First-principles data

Y5BiTe4 in Immm | r2SCAN+rVV10 | free-carrier plasma frequency: 4.67 eV | rms band velocity at the Fermi level: 6.92 ×10⁵ m/s | interconnect figure of merit ρλ: 16.5 ×10⁻¹⁶ Ω m² | minimum plasma frequency: 4.30 eV | largest principal value of ωp: 5.22 eV | ρλ product along the best axis: 13.7 ×10⁻¹⁶ Ω m²
Ca2Zn4SnGe3 in P-4m2 | r2SCAN | free-carrier plasma frequency: 4.29 eV | rms band velocity at the Fermi level: 9.39 ×10⁵ m/s | interconnect figure of merit ρλ: 27.9 ×10⁻¹⁶ Ω m² | minimum plasma frequency: 1.28 eV | largest principal value of ωp: 5.18 eV | ρλ product along the best axis: 19.7 ×10⁻¹⁶ Ω m²